DFT results

r2SCAN gives B2 Fe1 Mn1 Y1 in I-4m2, #119 a V_zz(Y) of -7.63 ×10²¹ V/m², a η_Q(Y) of 0.00, a V_zz(Mn) of 3.32 ×10²¹ V/m², a η_Q(Mn) of 0.00, an absolute value of the nuclear quadrupole coupling constant of manganese of 26.5 MHz and a highest-frequency Mn NQR line of 7.95 MHz. r2SCAN predicts that Ag1 Cl6 Ru1 in R-3, #148 has a V_zz(Cl) of 19.0 ×10²¹ V/m², a η_Q(Cl) of 0.30, an absolute value of the nuclear quadrupole coupling constant of chlorine of 37.5 MHz and a highest-frequency Cl NQR line of 19.0 MHz. r2SCAN+U gives Rb2CuV2O4(PO4)2 in P21/c a V_zz(P) of -1.36 ×10²¹ V/m² and a η_Q(P) of 0.79. r2SCAN predicts that Ca1 Ga3 Pt1 in Cmcm, #63 has a V_zz(Ca) of -1.29 ×10²¹ V/m², a η_Q(Ca) of 0.40, an absolute value of the nuclear quadrupole coupling constant of calcium of 1.27 MHz and a highest-frequency Ca NQR line of 0.268 MHz. r2SCAN gives NaCmTiO4 in P4/nmm a V_zz(Na) of -0.40 ×10²¹ V/m², a η_Q(Na) of 0.00, an absolute value of the nuclear quadrupole coupling constant of sodium of 1.00 MHz, a highest-frequency Na NQR line of 0.500 MHz, a V_zz(Ti) of 2.34 ×10²¹ V/m² and a η_Q(Ti) of 0.00. r2SCAN gives F3 Ga2 O9 P3 in P6_3/m, #176 a V_zz(Ga) of 1.03 ×10²¹ V/m², a η_Q(Ga) of 0.00, an absolute value of the nuclear quadrupole coupling constant of gallium of 4.28 MHz, a highest-frequency Ga NQR line of 2.14 MHz, a V_zz(P) of 4.45 ×10²¹ V/m² and a η_Q(P) of 0.18. r2SCAN+rVV10 predicts that K2Cr2UTe6 in C2/m has a V_zz(K) of -1.59 ×10²¹ V/m², a η_Q(K) of 0.26, an absolute value of the nuclear quadrupole coupling constant of potassium of 2.32 MHz, a highest-frequency K NQR line of 1.17 MHz, a V_zz(Cr) of -0.64 ×10²¹ V/m² and a η_Q(Cr) of 0.21. r2SCAN gives Mn1 Pt2 in I4_1/amd, #141 a V_zz(Mn) of -1.45 ×10²¹ V/m², a η_Q(Mn) of 0.53, an absolute value of the nuclear quadrupole coupling constant of manganese of 11.6 MHz and a highest-frequency Mn NQR line of 3.32 MHz. r2SCAN+U gives Bi1 Cr2 O8 W1 in Cmmm, #65 a V_zz(Bi) of -47.0 ×10²¹ V/m², a η_Q(Bi) of 0.19, an absolute value of the nuclear quadrupole coupling constant of bismuth of 479 MHz, a highest-frequency Bi NQR line of 79.6 MHz, a V_zz(Cr) of 1.81 ×10²¹ V/m² and a η_Q(Cr) of 0.11. r2SCAN+rVV10 predicts that Sn5 Sr1 Te7 in Cmcm, #63 has a V_zz(Sr) of 4.78 ×10²¹ V/m², a η_Q(Sr) of 0.27, an absolute value of the nuclear quadrupole coupling constant of strontium of 35.2 MHz and a highest-frequency Sr NQR line of 5.84 MHz. r2SCAN gives K3YbV2O8 in P-3m1 a V_zz(V) of -2.71 ×10²¹ V/m², a η_Q(V) of 0.00, an absolute value of the nuclear quadrupole coupling constant of vanadium of 3.41 MHz and a highest-frequency V NQR line of 0.731 MHz. r2SCAN gives Ba1 Cu2 Hf1 S4 in I222, #23 a V_zz(S) of 3.97 ×10²¹ V/m², a η_Q(S) of 0.38, an absolute value of the nuclear quadrupole coupling constant of sulfur of 6.67 MHz and a highest-frequency S NQR line of 3.41 MHz.